Computed values

At the DFT-PBEsol level, Ga4Al in I4/m shows a net spin moment of 0.00 μ_B/atom.
According to r2SCAN+rVV10, Ba3Ag2S4 in C2/m (300 K) has a force from third-order IFCs as % of that from second-order IFCs at classical thermal displacements of 22, a Γ_4ph as a percentage of Γ_total for heat-carrying phonons of 22 and a 100 × κ_C/(κ_P + κ_C) of 18.
At the DFT-HSE06 level, Ga3AlSb2As2 in Fmm2 shows a calculated minimum vertical band gap of 0.826 eV, a hole conductivity effective mass (directional harmonic mean) of 0.127 m_0, a G_H of 39.34 GPa, a Hill-averaged Young's modulus of 97.43 GPa, a VRH Poisson's ratio of 0.238 and an empirically estimated Vickers hardness of 5.941 GPa.
According to r2SCAN+rVV10, C12H14BiBr5N2 in P2_1/c has a stiffness matrix element C46 of 0.8 GPa.
At the DFT-r2SCAN level, CaAl2O(BO3)2 in R-3c shows a formation energy relative to the convex hull of 20 meV per atom, a cohesion energy of 6.53 eV per atom and a density of 2.41 g cm⁻³.
According to r2SCAN+rVV10, the Mössbauer signal from 155Gd nuclei in Cs2Gd6N2Te7 in C2/m has an average isomer shift relative to the SmPd3 source of 0.49 mm/s.
At the SOGGA level, ScZrRuPt in F-43m (+1% isotropic strain within the (001) plane) (remark: doubtful) shows a ΔE vs. the undeformed cell of -0.489 meV per atom.
According to DFT-r2SCAN, Ca4PtGe3 in Pmm2 has a DOS at E_F with SOC of 0.49 per eV per atom.
At the rVV10 level, W4STe7 in P3m1 shows a wavenumber of the lowest-lying optical phonon at the Brillouin zone centre (negative if imaginary) of 13.93 cm⁻¹.
According to r2SCAN+rVV10, BiIn2GaS6 in P2_1/m has a net spin moment of 0.00 μ_B/atom.
According to DFT-r2SCAN, an In2HfO5(001) slab in Cmcm (film 5.4 angstroms in thickness) has a specific surface energy of 1.32 J m⁻².
At the HISS+SOC level, ScSF in P4/nmm shows a hole conductivity effective mass (directional harmonic mean) of 0.506 m_0.